We ran DFT-HSE06 on a hydrogen interstitial in Tl3Cu3Ta2S8 in C2 and found that its transition level ε(+1/-1) measured from the VBM is 1.62 eV and its transition level ε(+1/-1) measured down from the CBM is 1.00 eV.